{"compound": "tetragonal AgAl3As2Te2", "space_group": "P-4m2", "system": "F_Te, in the growth that favours it most", "method": "r2SCAN+rVV10 with HSE06 band edges", "ΔHf (EF = E_VBM + Eg/2) [eV]": 1.49}
{"compound": "CdI2-type TiTe2", "method": "r2SCAN+rVV10", "exfoliation energy normalised by in-plane area [meV/Å²]": 22.5, "E_exf (no vdW term) [meV/Å²]": 5.8}